| formula | space group | method | remark | result |
|---|---|---|---|---|
| ZrO2 | C2/c | DFT-PBE | - | magnetic moment 0.00 μB/formula unit |
| orthorhombic Pd₃MnGe₂ | Pmc2₁, #26 | DFT (r2SCAN) | - | total spin moment 4.02 μB/formula unit |
| monoclinic MnGe₂F₆ | C2/c, #15 | r2SCAN+U+rVV10 | - | magnetic moment 0.00 μB per formula unit |
| cubic ZnTc₄Hf₃ | Im3̄m, #229 | DFT (r2SCAN) | - | net magnetic moment 0.00 μB per formula unit |
| tetragonal Co₆VGe | P4/mmm, #123 | DFT-PBEsol | another spin order may be lower | magnetic moment 4.55 μB/formula unit |
| triclinic BeLiBO₃ | P1, #1 | DFT (r2SCAN) | - | magnetic moment 0.00 μB per formula unit |
| monoclinic NpMgCa₂O₆ | P2₁/c, #14 | r2SCAN+U | - | net moment 1.0 μB/formula unit |
| tetragonal CaLi₂CO₄ | I4̄2m, #121 | DFT (r2SCAN) | - | net moment 0.00 μB/formula unit |